Q: What does PW91 give for ordered Cd0.5Zn0.5O (Pmc2_1, No. 26)?
A: The unit cell volume is 113.7 Å³, the number of atoms in the cell is 8 and the volume per atom is 14.22 Å³.